Simulation summary

Calculations on tetragonal RhPtTi$_{2}$ [No. 123] with PET-OMat-S (machine-learned potential) (remark: doubtful: the cell is unstable against strain in DFT) yield an elastic constant C11 of 202.4 GPa, an elastic constant C12 of 212.2 GPa, an elastic constant C13 of 130.2 GPa, an elastic constant C33 of 299.2 GPa and an elastic constant C44 of 42.31 GPa.
With PET-OMat-S (machine-learned potential), we obtain for cubic AgCuAl$_{2}$ [No. 225] (remark: doubtful: the cell is unstable against strain in DFT) an elastic constant C11 of 84.33 GPa, an elastic constant C12 of 107.3 GPa and an elastic constant C44 of 17.78 GPa.
With PET-OMAD-S (machine-learned potential), we obtain for Heusler LiNi$_{2}$Sn an elastic constant C11 of 112.5 GPa, an elastic constant C12 of 122.3 GPa and an elastic constant C44 of 72.15 GPa.
Calculations on AgMgN [P63/mmc] with PET-OMat-S (machine-learned potential) yield an elastic constant C11 of -153.4 GPa, an elastic constant C12 of 417.6 GPa, an elastic constant C13 of 44.05 GPa, an elastic constant C33 of 86.82 GPa and an elastic constant C44 of 8.93 GPa.
Calculations on tetragonal SnMoSe$_{4}$ [No. 82] with GGA-PBEsol yield an elastic constant C11 of 21.32 GPa, an elastic constant C12 of 10.19 GPa, an elastic constant C13 of 12.92 GPa, an elastic constant C33 of 29.24 GPa and an elastic constant C44 of -3.05 GPa.
Calculations on Pd3Au3Sn2 [R-3m] with PET-OMat-S (machine-learned potential) yield an elastic constant C11 of 159.5 GPa, an elastic constant C12 of 117.3 GPa, an elastic constant C13 of 81.66 GPa, an elastic constant C33 of 99.70 GPa and an elastic constant C44 of 9.39 GPa.
With PBEsol+D3, we obtain for tetragonal Ca$_{2}$ZnP$_{2}$ [No. 139] an elastic constant C11 of 96.22 GPa, an elastic constant C12 of 40.58 GPa, an elastic constant C13 of 6.94 GPa, an elastic constant C33 of 111.5 GPa and an elastic constant C44 of -41.67 GPa.
With MACE-MPA-0 (machine-learned potential), we obtain for SbAsFeGaO6 [R3] (1 + 1 superlattice) (remark: not the ground state) an elastic constant C11 of 181.0 GPa, an elastic constant C12 of 109.5 GPa, an elastic constant C13 of 25.69 GPa, an elastic constant C33 of 114.9 GPa, an elastic constant C44 of -18.18 GPa and a highest zone-centre vibration of the computed cell of 714.1 cm⁻¹.
Calculations on trigonal CaPb$_{2}$Bi$_{2}$ [No. 164] with LDA yield an elastic constant C11 of 42.39 GPa, an elastic constant C12 of 46.66 GPa, an elastic constant C13 of 34.23 GPa, an elastic constant C33 of 48.31 GPa and an elastic constant C44 of 2.87 GPa.
With SevenNet-0 (machine-learned potential), we obtain for TiTaCu2 [P-6m2] an elastic constant C11 of 128.0 GPa, an elastic constant C12 of 155.1 GPa, an elastic constant C13 of 112.8 GPa, an elastic constant C33 of 179.1 GPa and an elastic constant C44 of 40.32 GPa.
Calculations on rhombohedral BAlN$_{2}$ [No. 166] with PET-OMAD-S (machine-learned potential) (remark: doubtful: the cell is unstable against strain in DFT) yield an elastic constant C11 of 381.0 GPa, an elastic constant C12 of 484.6 GPa, an elastic constant C13 of 56.90 GPa, an elastic constant C33 of 812.2 GPa and an elastic constant C44 of 57.87 GPa.
Calculations on PbAlGeH [P3m1] with PET-OMAD-S (machine-learned potential) yield an elastic constant C11 of 53.60 GPa, an elastic constant C12 of 91.06 GPa, an elastic constant C13 of 38.10 GPa, an elastic constant C33 of 31.59 GPa and an elastic constant C44 of 17.21 GPa.